Task: estimate the r²SCAN with HSE06 band edges result for Mg on Al's site in monoclinic GaAlO3 (C2/m) (remark: further charges may be stable).
Answer: ZPL (e⁻ capture at q = 0) 3.84 eV, relaxation energy for electron capture in charge state 0 1.23 eV, mean phonon energy ħω for electron capture at q = 0 63 meV, lower bound on the Huang–Rhys factor S for electron capture in charge state 0 19.4, classical barrier for electron capture by multiphonon emission at a center of charge 0 1.39 eV and vertical emission energy for radiative electron capture by the 0 state 2.61 eV